{"formula": "orthorhombic ZrHg₄Cl₅", "sg": "Amm2", "xc": "r2SCAN+rVV10", "volume of the conventional unit cell [Å³]": 592.0, "number of atoms in the cell": 20, "volume per atom [Å³]": 29.60}
{"formula": "hexagonal Pd₆TiHf", "sg": "P6₃/mmc", "xc": "DFT (r2SCAN)", "volume of the conventional unit cell [Å³]": 244.8, "number of formula units Z": 2}
{"formula": "orthorhombic RhIr₃Ru₂Zr₂", "sg": "Fmmm", "xc": "DFT (PBEsol)", "volume of the conventional unit cell [Å³]": 481.8, "number of formula units Z": 4}
{"formula": "tetragonal Cd₂Hg₂Lu₃Eu", "sg": "P4̄m2", "xc": "MACE-MPA-0 (machine-learned potential)", "volume of the conventional unit cell (8 atoms) [Å³]": 205.3}
{"formula": "rhombohedral potassium hexafluoroantimonate(V) (KSbF₆)", "sg": "R3̄", "xc": "DFT (PBEsol)", "remark": "doubtful: two programs disagree under PBEsol", "volume of the conventional unit cell (hexagonal axes) [Å³]": 376.0, "number of atoms in the cell": 24}
{"formula": "monoclinic PdGeSb", "sg": "P2₁/c", "xc": "DFT (r2SCAN)", "volume of the conventional unit cell (Z = 4) [Å³]": 245.8}
{"formula": "SrIn4As2", "sg": "C2/m", "xc": "DFT (r2SCAN)", "volume of the conventional unit cell [Å³]": 380.3, "number of formula units Z": 2}
{"formula": "YIn2AlN4", "sg": "Pm", "xc": "DFT (PBEsol)", "volume of the conventional unit cell [Å³]": 116.2, "number of atoms in the cell": 8}
{"formula": "cubic BiCa₆O₈", "sg": "Fm3̄m", "xc": "DFT (r2SCAN)", "volume of the conventional unit cell [Å³]": 893.4, "number of atoms in the cell": 60}
{"formula": "tetragonal AgPd₆Ta", "sg": "P4/mmm", "xc": "DFT (r2SCAN)", "volume of the conventional unit cell (Z = 1) [Å³]": 123.1, "volume per atom [Å³]": 15.39}
{"formula": "trigonal Sc₇LiB₈O₄", "sg": "P3̄m1", "xc": "DFT (r2SCAN)", "volume of the conventional unit cell (20 atoms) [Å³]": 206.0}
{"formula": "Ba2SnTiO6", "sg": "P4/mmm", "xc": "DFT (r2SCAN)", "volume of the conventional unit cell [Å³]": 134.1, "number of formula units Z": 1, "volume per atom [Å³]": 13.41}
{"formula": "tetragonal MgLi₂S₂", "sg": "P4₂/nmc", "xc": "DFT (r2SCAN)", "volume of the conventional unit cell [Å³]": 183.3, "number of formula units Z": 2, "volume per atom [Å³]": 18.33}
{"formula": "monoclinic Pd₃CaGe₂", "sg": "C2/m", "xc": "DFT (r2SCAN)", "volume of the conventional unit cell [Å³]": 638.6, "number of formula units Z": 6}
{"formula": "monoclinic Hg₂Ge₂SeS", "sg": "P2₁/m", "xc": "DFT (PBEsol)", "volume of the conventional unit cell [Å³]": 284.8, "number of formula units Z": 2, "volume per atom [Å³]": 23.73}
{"formula": "trigonal Mo₂WN₃", "sg": "P3̄m1", "xc": "PET-OMAD-S (machine-learned potential)", "volume of the conventional unit cell (12 atoms) [Å³]": 118.2, "volume per atom [Å³]": 9.850}
{"formula": "PdCoOSe", "sg": "R3m", "xc": "PET-MAD-S 1.6 (machine-learned potential)", "volume of the conventional unit cell (hexagonal axes) [Å³]": 165.7, "number of formula units Z": 3}
{"formula": "MnFe2Sn", "sg": "P4/mmm", "xc": "DFT (PBEsol)", "volume of the conventional unit cell (Z = 1) [Å³]": 50.93}
{"formula": "rhombohedral YBa₂SbO₆", "sg": "R3̄", "xc": "SevenNet-l3i5+D3(BJ) (machine-learned potential)", "volume of the conventional unit cell (hexagonal axes) [Å³]": 456.7, "number of atoms in the cell": 30}
{"formula": "hexagonal Zn₂MgO₃", "sg": "P6₃mc", "xc": "MACE-MPA-0+D3(BJ) (machine-learned potential)", "volume of the conventional unit cell (Z = 2) [Å³]": 144.7}
{"formula": "orthorhombic LiNa₂RbCl₄", "sg": "Cmcm", "xc": "r2SCAN+rVV10", "volume of the conventional unit cell (32 atoms) [Å³]": 768.0}
{"formula": "fluorite-type CuAl₂", "xc": "DFT (r2SCAN)", "volume of the conventional unit cell (Z = 4) [Å³]": 188.3}
{"formula": "Al4N3P", "sg": "P3m1", "xc": "r2SCAN+rVV10", "remark": "doubtful: the cell may not be fully relaxed", "volume of the conventional unit cell [Å³]": 287.9, "number of formula units Z": 2}
{"formula": "orthorhombic AuNaRbBr₄", "sg": "Pmmm", "xc": "DFT-LDA", "volume of the conventional unit cell (Z = 1) [Å³]": 206.2}
{"formula": "Hg3BeS4", "sg": "P1", "xc": "r2SCAN+rVV10", "volume of the conventional unit cell [Å³]": 1358, "number of atoms in the cell": 64}
{"formula": "monoclinic Ta₆BaO₁₆", "sg": "Cm", "xc": "DFT (r2SCAN)", "volume of the conventional unit cell [Å³]": 604.4, "number of atoms in the cell": 46, "volume per atom [Å³]": 13.14}
{"formula": "orthorhombic Sn₄MgBa₃O₁₂", "sg": "Pmm2", "xc": "MACE-MPA-0 (machine-learned potential)", "volume of the conventional unit cell (Z = 1) [Å³]": 288.0}
{"formula": "hexagonal Co₆NbGe₆", "sg": "P6/mmm", "xc": "PET-OMat-S (machine-learned potential)", "volume of the conventional unit cell (13 atoms) [Å³]": 170.0}
{"formula": "tetragonal MgLaSi", "sg": "I4₁md", "xc": "DFT (r2SCAN)", "volume of the conventional unit cell [Å³]": 307.7, "number of atoms in the cell": 12}
{"formula": "tetragonal ZnCd₂MgTe₄", "sg": "I4̄", "xc": "MS-B86bl", "volume of the conventional unit cell (16 atoms) [Å³]": 537.6}
{"formula": "rhombohedral In₆Ag₇", "sg": "R3̄m", "xc": "DFT (r2SCAN)", "volume of the conventional unit cell (hexagonal axes) [Å³]": 806.1, "number of atoms in the cell": 39}
{"formula": "CsLiCu2Br4", "sg": "I222", "xc": "PET-OMAD-S (machine-learned potential)", "volume of the conventional unit cell [Å³]": 491.3, "number of atoms in the cell": 16}